DFT results

Task: estimate the HSE06 result for CoCuRhTa in No. 216.
Answer: conventional cell volume 211.3 Å³ and number of formula units Z 4

Task: estimate the r2SCAN result for As2Ca2Pd5 in No. 123.
Answer: volume of the conventional unit cell (9 atoms) 162.3 Å³ and volume per atom 18.03 Å³

Task: estimate the PET-OMat-S (machine-learned potential) result for Co3Li2O8Ta in No. 166.
Answer: unit cell volume (hexagonal axes, Z = 3) 415.4 Å³

Task: estimate the PBEsol result for As2Ga2InSb in No. 44.
Answer: unit cell volume 316.9 Å³ and number of atoms in the cell 12

Q: What does r2SCAN give for NaLiSe2 in P63/mmc?
A: The cell volume V is 178.4 Å³ and the number of atoms in the cell is 8.

Q: What does TM give for KLi2RbSe2 in No. 99 (remark: doubtful: the cell isn't fully relaxed)?
A: The unit cell volume (6 atoms) is 149.1 Å³.

Task: estimate the PBEsol result for Cr2HfN4Ti in No. 10.
Answer: volume of the conventional unit cell 75.16 Å³ and number of formula units Z 1

Q: What does PET-OMAD-S (machine-learned potential) give for PbHfO3 in P4mm?
A: The cell volume (5 atoms) is 70.20 Å³ and the volume per atom is 14.04 Å³.

Q: What does r2SCAN+U give for SrMnSi2O6 in I4/m?
A: The unit-cell volume (Z = 4) is 556.4 Å³ and the volume per atom is 13.91 Å³.

Q: What does PET-MAD-S 1.6 (machine-learned potential) give for Sn2YZn in No. 129?
A: The unit-cell volume is 186.2 Å³, the number of atoms in the cell is 8 and the volume per atom is 23.28 Å³.

Task: estimate the r2SCAN result for rhombohedral lanthanum aluminum oxide in No. 167.
Answer: volume of the conventional unit cell (hexagonal axes, 30 atoms) 326.4 Å³

Q: What does r2SCAN give for anti-Ruddlesden–Popper As2Ca4O?
A: The unit cell volume is 316.4 Å³, the number of formula units Z is 2 and the volume per atom is 22.60 Å³.

Task: estimate the r2SCAN result for Sr2HfGeO6 in I4/m.
Answer: conventional cell volume 245.8 Å³, number of atoms in the cell 20 and volume per atom 12.29 Å³

Q: What does GFN1-xTB (tight binding) give for C6Si5Zr in No. 156?
A: The cell volume is 146.3 Å³, the number of atoms in the cell is 12 and the volume per atom is 12.19 Å³.

Task: estimate the PBEsol result for AlFe3H in No. 221.
Answer: cell volume V (5 atoms) 48.08 Å³

Q: What does r2SCAN give for C5Hf7Ti in No. 8?
A: The conventional cell volume is 385.4 Å³ and the number of atoms in the cell is 26.

Task: estimate the PBEsol result for Ca2CdP2 in P3m1.
Answer: unit cell volume (5 atoms) 117.2 Å³

Task: estimate the r2SCAN result for Ag2O3Sr2 in No. 59.
Answer: volume of the unit cell 1125 Å³ and number of formula units Z 10

Task: estimate the r2SCAN result for A15 AuTa3 in No. 223.
Answer: cell volume V 141.4 Å³ and number of atoms in the cell 8

Q: What does r2SCAN0 give for CaCl6RbSb in No. 149?
A: The cell volume V is 305.4 Å³ and the number of formula units Z is 1.

Q: What does r2SCAN+rVV10 give for C7H7BO3 in No. 9?
A: The cell volume V is 650.2 Å³ and the number of atoms in the cell is 72.

Q: What does r2SCAN+U give for F6NiRh in No. 148?
A: The unit cell volume (hexagonal axes, 24 atoms) is 285.4 Å³.

Task: estimate the r2SCAN+rVV10 result for thallous tetrafluoroborate in No. 62.
Answer: unit-cell volume (24 atoms) 353.8 Å³

Q: What does LDA give for tin(II) oxide in No. 186?
A: The unit cell volume (Z = 4) is 141.8 Å³.